DFT results

We ran DFT (r2SCAN) on palladium(III) chloride (C2/c, monoclinic) and found that its average Pd Bader charge is 0.91 e and its average Cl Bader charge is -0.30 e.

We ran DFT (r2SCAN) on Hf2N2S (Immm, orthorhombic) and found that its position of the strongest Raman peak is 466 cm⁻¹, its integrated intensity of the strongest Raman line as a percentage of the total is 54, its scattering efficiency of the strongest Raman-active phonon is 1000 ×10⁻⁹ per cm per sr, its total Raman scattering efficiency S is 1900 ×10⁻⁹ per cm per sr and its ⟨ε_∞⟩ is 7.09.

We ran r2SCAN+rVV10 on C22H46N6S2 (P-1, triclinic) and found that its theoretical VBM–CBM gap is 4.3 eV.

We ran DFT (r2SCAN) on AlPd4Sc5 (P4/mmm, tetragonal) and found that its 11 component of the elastic stiffness tensor in Voigt notation is 156 GPa, its 12 component of the elastic stiffness tensor in Voigt notation is 85.1 GPa, its 13 component of the elastic stiffness tensor in Voigt notation is 88.8 GPa, its 33 component of the elastic stiffness tensor in Voigt notation is 146 GPa, its 44 component of the elastic stiffness tensor in Voigt notation is 49.0 GPa and its 66 component of the elastic stiffness tensor in Voigt notation is 54.2 GPa.